First-principles data

Calculations on a (110) film of Ir4Co5 (about 11 Å thick ({100} on the underlying cubic axes)) with PBEsol+DMFT yield an electronic heat capacity coefficient γ of 66.060 mJ/(mol K²).
With PBEsol+DMFT, we obtain for PbSn3Mo2 (Fmm2) an electronic heat capacity coefficient γ of 9.204 mJ/(mol K²).
With PBEsol+DMFT, we obtain for Hf3Ti2TaN6 (C2/m) an electronic heat capacity coefficient γ of 12.91 mJ/(mol K²).
With PBEsol+DMFT, we obtain for CoGdSi3 (I4mm) an electronic heat capacity coefficient γ of 3.910 mJ/(mol K²).
Calculations on NiTi3 (Pm-3n) with PBEsol+DMFT yield an electronic heat capacity coefficient γ of 20.372 mJ/(mol K²).
Calculations on CoY3Te (P2_1/m) (under +3% shear between [010] and [100]) with PBEsol+DMFT yield an electronic heat capacity coefficient γ of 7.280 mJ/(mol K²).
With PBEsol+DMFT, we obtain for CuCo4Ti5 (P4/mmm) an electronic heat capacity coefficient γ of 50.44 mJ/(mol K²).
Calculations on CoTaSi (Cmcm) with PBEsol+DMFT yield an electronic heat capacity coefficient γ of 5.358 mJ/(mol K²).
With PBEsol+DMFT, we obtain for LaPtNiAl (R3m) an electronic heat capacity coefficient γ of 5.776 mJ/(mol K²).
With PBEsol+DMFT, we obtain for a (001) film of CoTi2 (t_film ≈ 10 Å, surface ∥ parent {100}_cubic, outermost Ti → V) an electronic heat capacity coefficient γ of 33.81 mJ/(mol K²).
Calculations on Al3RhMg2 (R-3m) (at p = 15 GPa) with PBEsol+DMFT yield an electronic heat capacity coefficient γ of 3.924 mJ/(mol K²).
With PBEsol+DMFT, we obtain for the (11-20) face of CuCo3 (R-3m) (d_slab = 3.7 Å) an electronic heat capacity coefficient γ of 164.56 mJ/(mol K²).
Calculations on Co3W (R-3m) with PBEsol+DMFT yield an electronic heat capacity coefficient γ of 16.708 mJ/(mol K²).
With PBEsol+DMFT, we obtain for ZnAu2Ni (I-4m2) an electronic heat capacity coefficient γ of 4.860 mJ/(mol K²).
Calculations on GaPtNiCa2 (Cm) with PBEsol+DMFT yield an electronic heat capacity coefficient γ of 5.410 mJ/(mol K²).
With PBEsol+DMFT, we obtain for PdTiS2 (P-6m2) an electronic heat capacity coefficient γ of 11.396 mJ/(mol K²).
With PBEsol+DMFT, we obtain for BaNiPF (P4/nmm) (-0.8% biaxial strain in the (001) plane) an electronic heat capacity coefficient γ of 3.404 mJ/(mol K²).
Calculations on Al2AgCo (Cmme) with PBEsol+DMFT yield an electronic heat capacity coefficient γ of 1.504 mJ/(mol K²).
Calculations on Fe3Mn (I4/mmm) with PBEsol+DMFT yield an electronic heat capacity coefficient γ of 30.880 mJ/(mol K²).
With PBEsol+DMFT, we obtain for RuMgAs (P-62m) an electronic heat capacity coefficient γ of 2.586 mJ/(mol K²).
Calculations on ZrNiAl-type SnPdLa (+4.5% [11-20] uniaxial strain, lateral dimensions fixed) with PBEsol+DMFT yield an electronic heat capacity coefficient γ of 2.304 mJ/(mol K²).
Calculations on ZnMo2O4 (Fd-3m) (uniaxial strain ∥ [110]: +0.75%) with PBEsol+DMFT (remark: doubtful: the k-mesh, or the interpolation on it, may be too coarse) yield an electronic heat capacity coefficient γ of 6.426 mJ/(mol K²).
Calculations on PtNi7 (P-6m2) (+0.5% uniaxial strain along [11-20]) with PBEsol+DMFT yield an electronic heat capacity coefficient γ of 137.44 mJ/(mol K²).
Calculations on Ca2RuZn3 (R-3m) with PBEsol+DMFT yield an electronic heat capacity coefficient γ of 7.206 mJ/(mol K²).